Calculated properties

1. yttrium zinc germanide Y2ZnGe3 (Pnma, No. 62): DFT (r2SCAN) states at the Fermi level 0.17 per eV per atom
2. Ba12IrPd6 intermetallic (R-3, No. 148): DFT (r2SCAN) states at the Fermi level 0.71 per eV per atom
3. Mn3SeI7 (P3m1, No. 156): r²SCAN+U+rVV10 states at the Fermi level 0.63 per eV per atom
4. VCoNiRh intermetallic (Pmmm, No. 47): DFT (r2SCAN) states at the Fermi level 0.44 per eV per atom
5. copper indium titanium telluride CuInTiTe3 (Cmcm, No. 63): r²SCAN+rVV10 states at the Fermi level 0.16 per eV per atom
6. HfNiIrPt intermetallic (Pmmm, No. 47): DFT (r2SCAN) states at the Fermi level 0.38 per eV per atom
7. SrAmHfTiO6 (F-43m): r²SCAN+U states at the Fermi level 0.066 per eV per atom
8. lanthanum scandium selenide LaSc4Se6 (Cmcm, No. 63): DFT (r2SCAN) states at the Fermi level 0.41 per eV per atom
9. strontium lanthanum aluminum antimonide Sr2LaAl2Sb4 (C2/m, No. 12): r²SCAN+rVV10 states at the Fermi level 0.40 per eV per atom
10. calcium lanthanum bismuth nitride CaLa2BiN (P4/mmm, No. 123): r²SCAN+rVV10 states at the Fermi level 0.64 per eV per atom
11. Ba2Al2Ge3 (C2/m): DFT (r2SCAN) states at the Fermi level 0.39 per eV per atom
12. lanthanum nickel iodide La2Ni2I (P-6m2, No. 187): r²SCAN+rVV10 states at the Fermi level 0.87 per eV per atom
13. Ti2Ru5SiB2 (P4/mbm, No. 127): DFT (r2SCAN) states at the Fermi level 0.44 per eV per atom
14. LaPtZn intermetallic (P-6m2, No. 187): DFT (r2SCAN) states at the Fermi level 0.61 per eV per atom
15. lanthanum aluminum silicide La2AlSi (Pmc2_1, No. 26): DFT (r2SCAN) states at the Fermi level 0.45 per eV per atom
16. Ti3CoNi2 intermetallic (P-3m1, No. 164): DFT (r2SCAN) states at the Fermi level 1.01 per eV per atom
17. barium calcium platinum oxide Ba2CaPtO6 (Fm-3m, No. 225): DFT (r2SCAN) states at the Fermi level 0.31 per eV per atom
18. Ba3AgSn3 intermetallic (C2/m, No. 12): DFT (r2SCAN) states at the Fermi level 0.40 per eV per atom
19. scandium rhodium platinum silicide Sc2RhPt3Si4 (P-4m2, No. 115): DFT (r2SCAN) states at the Fermi level 0.39 per eV per atom
20. Ba3Au4 intermetallic (Immm, No. 71): DFT (r2SCAN) states at the Fermi level 0.65 per eV per atom
21. RbAg3Br6 (P1): r²SCAN+rVV10 states at the Fermi level 0.14 per eV per atom
22. Ti4GeAs7 (Pm): DFT (r2SCAN) states at the Fermi level 0.25 per eV per atom
23. CrIr4Ga3 intermetallic (P4/mmm, No. 123): DFT (r2SCAN) states at the Fermi level 0.26 per eV per atom
24. Ba4Mg3Ga (P4/mmm): DFT (r2SCAN) states at the Fermi level 0.78 per eV per atom
25. copper magnesium sulfide Cu6MgS6 (R-3m, No. 166): DFT (r2SCAN) states at the Fermi level 0.38 per eV per atom
26. cesium lead protactinium sulfide Cs2Pb2PaS6 (C2/m, No. 12): r²SCAN+rVV10 states at the Fermi level 0.48 per eV per atom
27. potassium sodium cerium oxide K4NaCe3O8 (R-3m, No. 166): r²SCAN+U states at the Fermi level 0.68 per eV per atom
28. Hf3Cu2Zn3 intermetallic (P-62m, No. 189): DFT (r2SCAN) states at the Fermi level 0.78 per eV per atom
29. Ca2Zn3In intermetallic (Fmmm, No. 69): DFT (r2SCAN) states at the Fermi level 0.51 per eV per atom
30. La2Mn2C2N (C2/m, No. 12): DFT (r2SCAN) states at the Fermi level 0.39 per eV per atom
31. FeSiP6 (C2/m, No. 12): DFT (r2SCAN) states at the Fermi level 0.023 per eV per atom
32. Zr2CoRu (P4/mmm): DFT (r2SCAN) states at the Fermi level 0.46 per eV per atom